ScY₄ (I4/mmm, No. 139) / r2SCAN / magnetic polarization J 0.044 T / spin polarisation at the Fermi level 20 %
La₃Rb₃S₈U (R-3m, No. 166) / r²SCAN+rVV10 / magnetic polarization J 0.049 T
NiTeY₄ (Pnma, No. 62) / r2SCAN / magnetic polarization J 0.12 T / spin polarisation at the Fermi level 7 %
BaCl₈Gd₂ (C2/m, No. 12) / r²SCAN+rVV10 / magnetic polarization J 0.60 T
CoSnZn (P2₁/m, No. 11) / r2SCAN / magnetic polarization J 0.29 T / spin polarisation at the Fermi level -18 %
RhPt5 (Cmmm) / r2SCAN / magnetic polarization J 0.42 T / spin polarisation at the Fermi level -16 %
Co₈InZr₃ (P3m1, No. 156) / r2SCAN / magnetic polarization J 0.73 T / spin polarisation at the Fermi level -47 %
Ni9GaAl2 (P4/mmm) / r2SCAN / magnetic polarization J 0.24 T / spin polarisation at the Fermi level -60 %